trigonal CsRbNpF$_{6}$ (space group P$\bar{3}$1c) by r2SCAN+U => E$_{hull}$ 51 meV atom⁻¹, mass density 4.22 g/cm^3
SmPaGe2O8 (space group I-4m2) by r2SCAN (remark: 4f levels left out) => E$_{hull}$ 30 meV atom⁻¹, mass density 6.70 g/cm^3